First-principles data

1. LuI3 (lutetium iodide) (R-3): DD-RSH-CAM with spin-orbit coupling calculated minimum direct energy gap less the fundamental gap with the dielectric-dependent range-separated hybrid DD-RSH-CAM 0.37 eV
2. CsBiSiS4 (P21/c): DD-RSH-CAM with spin-orbit coupling calculated minimum direct energy gap less the fundamental gap with the dielectric-dependent range-separated hybrid DD-RSH-CAM 0.07 eV
3. ZnAlPSe (Pmn21): DD-RSH-CAM with spin-orbit coupling calculated minimum direct energy gap less the fundamental gap with the dielectric-dependent range-separated hybrid DD-RSH-CAM 0.00 eV
4. CsZnSb (P63/mmc): DD-RSH-CAM with spin-orbit coupling calculated minimum direct energy gap less the fundamental gap with the dielectric-dependent range-separated hybrid DD-RSH-CAM 0.17 eV
5. Li2CaO2 (P-3m1): DD-RSH-CAM calculated minimum direct energy gap less the fundamental gap with the dielectric-dependent range-separated hybrid DD-RSH-CAM 0.40 eV
6. Tl2SnBr2F4 (C2/m): DD-RSH-CAM with spin-orbit coupling calculated minimum direct energy gap less the fundamental gap with the dielectric-dependent range-separated hybrid DD-RSH-CAM 0.15 eV
7. Na3AgS2 (Ibam): DD-RSH-CAM with spin-orbit coupling calculated minimum direct energy gap less the fundamental gap with the dielectric-dependent range-separated hybrid DD-RSH-CAM 0.40 eV
8. Mg3H(BH4)5 (Cc): DD-RSH-CAM calculated minimum direct energy gap less the fundamental gap with the dielectric-dependent range-separated hybrid DD-RSH-CAM 0.04 eV
9. K2LiBP2 (Immm): DD-RSH-CAM calculated minimum direct energy gap less the fundamental gap with the dielectric-dependent range-separated hybrid DD-RSH-CAM 0.17 eV
10. Cs2TeSe4 (Cmcm): DD-RSH-CAM with spin-orbit coupling calculated minimum direct energy gap less the fundamental gap with the dielectric-dependent range-separated hybrid DD-RSH-CAM 0.05 eV
11. K2SeBr6 (potassium hexabromoselenate) (Fm-3m): DD-RSH-CAM with spin-orbit coupling calculated minimum direct energy gap less the fundamental gap with the dielectric-dependent range-separated hybrid DD-RSH-CAM 0.35 eV
12. AgBiSCl2 (Cmcm): DD-RSH-CAM with spin-orbit coupling calculated minimum direct energy gap less the fundamental gap with the dielectric-dependent range-separated hybrid DD-RSH-CAM 0.00 eV
13. CdCN2 (cadmium cyanamide) (R-3m): DD-RSH-CAM with spin-orbit coupling calculated minimum direct energy gap less the fundamental gap with the dielectric-dependent range-separated hybrid DD-RSH-CAM 0.02 eV
14. Na4Ag3Cl7 (R-3m): DD-RSH-CAM with spin-orbit coupling calculated minimum direct energy gap less the fundamental gap with the dielectric-dependent range-separated hybrid DD-RSH-CAM 0.00 eV
15. BaZn2P2 (Pnma): DD-RSH-CAM with spin-orbit coupling calculated minimum direct energy gap less the fundamental gap with the dielectric-dependent range-separated hybrid DD-RSH-CAM 0.00 eV
16. ordered Sr0.5Ca0.5As (P-62m): DD-RSH-CAM with spin-orbit coupling calculated minimum direct energy gap less the fundamental gap with the dielectric-dependent range-separated hybrid DD-RSH-CAM 0.90 eV